Simulation summary

hybrid DFT (HSE06) gives the Te vacancy (V(Te)) in AgMg2InTe4 (silver magnesium indium telluride) (space group I-42m) a (+2/0) transition level above the valence band of 0.82 eV, a (+2/0) transition level below the conduction band of 1.23 eV, an acceptor ionization energy (0/-1) of 2.05 eV and a (0/-1) acceptor level below the conduction band of 0.01 eV.

DD-RSH-CAM gives Nb substituting for Zr (Nb(Zr)) in HfZr3O8 (hafnium zirconium oxide) (space group P1) (site 1a at 0.53 1.0 0.5) a (+1/0) donor level above the valence band of 4.16 eV, a donor ionization energy (+1/0) of 2.39 eV, an acceptor ionization energy (0/-1) of 4.71 eV and a (0/-1) acceptor level below the conduction band of 1.84 eV.

DD-RSH-CAM gives interstitial Mg in SrMgGe (space group Pnma) (remark: further charges may be stable) a (+2/+1) double donor level above the valence band of 0.28 eV, a (+2/+1) double donor level below the conduction band of 0.02 eV, a (+1/0) donor level above the valence band of 0.30 eV and a donor ionization energy (+1/0) of 0.00 eV.

hybrid DFT (HSE06) gives interstitial K in monoclinic HfO2 (space group P21/c) (remark: further charges may be stable) a (+1/0) donor level above the valence band of 5.18 eV and a donor ionization energy (+1/0) of 0.54 eV.

hybrid DFT (HSE06) gives interstitial Pb (Pb(i)) in PbTi3O7 (lead titanium oxide) (space group P2_1/m) a (+4/+2) transition level above the valence band of 0.92 eV and a (+4/+2) transition level below the conduction band of 2.40 eV.

hybrid DFT (HSE06) gives Ca on Al's site next to Zn on Al's site in α-Al2O3 (space group R-3c) (remark: the host may rearrange around Ca_Al–Zn_Al(+2); the host may rearrange around Ca_Al–Zn_Al(+1)) a (+2/+1) double donor level above the valence band of 0.27 eV and a (+2/+1) double donor level below the conduction band of 7.84 eV.

hybrid DFT (HSE06) predicts that F substituting for S (F(S)) in SbPS4 (space group P-1) (site 2i at 0.24 0.63 0.66) has a (+1/-1) transition level above the valence band of 1.69 eV and a (+1/-1) transition level below the conduction band of 1.06 eV.

hybrid DFT (HSE06) gives the K vacancy (V(K)) in K2GeAs2 (space group Ibam) (remark: further charges may be stable) an acceptor ionization energy (0/-1) of 0.15 eV and a (0/-1) acceptor level below the conduction band of 1.42 eV.